Simulation summary

With r2SCAN, we obtain for AgMg$_2$Y (Cmcm, no. 63) a bulk resistivity times mean free path along the axis where the product is largest of 23.5 ×10⁻¹⁶ Ω m².